Computed values

- orthorhombic Mn3O4 [Fdd2]: optB88-vdW magnetic moment per formula unit 0.00 μB
- Ta3W2Sb [P4/nmm]: r2SCAN+rVV10 net magnetic moment 0.00 μB per formula unit
- orthorhombic Sr5(BO3)3Cl [C2221]: r²SCAN magnetic moment per formula unit 0.00 μB
- orthorhombic Cs2(CN)(N3) [Pnma]: r²SCAN net moment per formula unit 0.00 μB
- trigonal Ni6Fe2O9 [P-31m]: r2SCAN+U net magnetic moment 0.00 μB per formula unit
- trigonal AgInS2 [P3m1]: r²SCAN total spin moment 0.00 μB/formula unit
- tetragonal AuCl [P42/ncm]: vdW-DF-cx total magnetic moment per formula unit 0.00 μB
- tetragonal NaMnS2 [I-42d]: r²SCAN magnetic moment 0.00 μB per formula unit